We ran HSE06 on SrZnOS (strontium zinc oxysulfide) [Cmcm] and found that its magnetic moment per formula unit is 0.00 μB.
We ran r2SCAN on hR24-tungsten triboride and found that its magnetic moment per formula unit is 0.00 μB.
We ran r2SCAN on SrLuCuTe3 [Cmcm] and found that its magnetic moment per formula unit is 0.00 μB.
We ran r2SCAN on Pd3Ni2CoFe4Mn2 [Pmm2] (remark: doubtful: it relaxed to a cell whose proportions differ from the given one's by over 8%; another spin order may be lower) and found that its magnetic moment per formula unit is 24.78 μB.
We ran mBEEF on NiLaO6Cl [P312] (remark: not the ground state) and found that its magnetic moment per formula unit is 2.00 μB.
We ran r²SCAN+U on CrAlNiO4 [P2/c] and found that its magnetic moment per formula unit is 0.00 μB.
When Nb2RbCsO6 [P-1] is calculated with r2SCAN, the magnetic moment per formula unit is 0.00 μB.
We ran r2SCAN on Mo2AcRbO8 [I-4] and found that its magnetic moment per formula unit is 0.00 μB.